formula	symmetry	system	method	result
sodium aluminum silicide NaAlSi3	No. 107	wavelength: 300, thickness: 10	PBEsol	yellowness (b*) -3; chroma C* 9; solar absorption efficiency of a flat surface 38 %; daylight transmittance at a film thickness of 10 nm 41 %; spectral width of the hyperbolic region 0.63 eV; absolute reflectance anisotropy between polarizations at 300 nm 13 points
intermetallic CaMgCd	No. 74	wavelength: 300, thickness: 10	PBEsol	yellowness (b*) 20; chroma C* 20; solar absorption efficiency of a flat surface 23 %; daylight transmittance at a film thickness of 10 nm 50 %; spectral width of the hyperbolic region 0.00 eV; absolute reflectance anisotropy between polarizations at 300 nm 4 points
intermetallic Au3Cd	No. 194	wavelength: 633, thickness: 10	PBEsol	yellowness (b*) 16; chroma C* 17; solar absorption efficiency of a flat surface 21 %; daylight transmittance at a film thickness of 10 nm 46 %; spectral width of the hyperbolic region 0.00 eV; absolute reflectance anisotropy between polarizations at 633 nm 1 points
potassium thorium selenide KThSe4	No. 47	wavelength: 420, thickness: 10	r²SCAN+rVV10	yellowness (b*) 5; chroma C* 5; solar absorption efficiency of a flat surface 59 %; daylight transmission through a film of thickness 10 nm 88 %; spectral width of the hyperbolic region 2.78 eV
K2Au	I4/mmm	wavelength: 633, thickness: 10	PBE	yellowness (b*) -2; chroma C* 26; solar absorption efficiency of a flat surface 59 %; daylight transmission through a film of thickness 10 nm 85 %; spectral width of the hyperbolic region 0.00 eV
intermetallic ScNi	No. 221	wavelength: 555, thickness: 10	PBEsol	yellowness (b*) -3; chroma C* 3; solar absorption efficiency of a flat surface 42 %; daylight transmittance at a film thickness of 10 nm 41 %; spectral width of the hyperbolic region 0.00 eV; absolute reflectance anisotropy between polarizations at 555 nm 0 points
LiPtSb	F-43m	wavelength: 633, thickness: 10	PBEsol	yellowness (b*) 36; chroma C* 36; solar absorption efficiency of a flat surface 26 %; daylight transmittance at a film thickness of 10 nm 63 %; spectral width of the hyperbolic region 0.00 eV; absolute reflectance anisotropy between polarizations at 633 nm 0 points
strontium magnesium phosphide Sr2Mg7P	No. 147	wavelength: 633, thickness: 10	r2SCAN	yellowness (b*) 2; chroma C* 3; solar absorption efficiency of a flat surface 20 %; daylight transmittance at a film thickness of 10 nm 26 %; spectral width of the hyperbolic region 0.34 eV; absolute reflectance anisotropy between polarizations at 633 nm 10 points
strontium nickel germanide Sr7NiGe	No. 187	wavelength: 633, thickness: 10	PBEsol	yellowness (b*) 8; chroma C* 8; solar absorption efficiency of a flat surface 36 %; daylight transmittance at a film thickness of 10 nm 54 %; spectral width of the hyperbolic region 0.00 eV; absolute reflectance anisotropy between polarizations at 633 nm 7 points
Ba5Nb2Pd4	P4/mmm	wavelength: 633, thickness: 10	PBEsol	yellowness (b*) 6; chroma C* 6; solar absorption efficiency of a flat surface 40 %; daylight transmittance at a film thickness of 10 nm 36 %; spectral width of the hyperbolic region 0.00 eV; absolute reflectance anisotropy between polarizations at 633 nm 6 points